First-principles data

Compound & Space group & Theory & E_hull [meV atom⁻¹] & Cohesive energy (E_coh) [eV/atom] & ρ [g/cm3] & Energy of formation including the spin-orbit interaction [eV/atom] \\
\hline
ThInLiTe₃ & Cmcm & r²SCAN+rVV10 & 57 & 4.05 & 6.23 & -1.018 \\